First-principles data

Ca2Rh4SnGe3 (P-4m2) / r²SCAN / states at Fermi level with spin-orbit coupling 0.46 per eV per atom
ordered Hg0.8Cd0.2Te0.2Se0.8 (I-4m2) / r²SCAN+rVV10 / states at Fermi level with spin-orbit coupling 0.00 per eV per atom